Simulation summary

compound  space group  method  remark  result
hcp cadmium metal  -  CHGNet 0.3.0 (machine-learned potential)  doubtful: it relaxed to a cell whose proportions differ from the given one's by over 8%  unit cell volume (2 atoms) 45.27 Å³
ordered Hf0.5Zr0.5O2  Cmmm  PET-OMAD-S+D3(BJ) (machine-learned potential)  -  unit cell volume 148.5 Å³; number of atoms in the cell 12; volume per atom 12.37 Å³
TlYTe4  P4/nbm  r2SCAN+rVV10  -  unit cell volume 394.9 Å³; number of formula units Z 2
Rh2Pd3Pt3  C222  r2SCAN+SOC  -  cell volume 235.6 Å³; number of formula units Z 2
Cs2Al2As2O7  Imm2  GGA-PBEsol  -  conventional cell volume (26 atoms) 488.4 Å³
CsTaS3  P6_3mc  r2SCAN+rVV10  -  unit cell volume 274.8 Å³; number of atoms in the cell 10; volume per atom 27.48 Å³
Sc5Bi  Cmmm  MACE-MPA-0 (machine-learned potential)  -  volume of the unit cell (Z = 2) 291.1 Å³
BeSnBi2  P4/nmm  r2SCAN+rVV10  -  volume of the unit cell (Z = 2) 214.5 Å³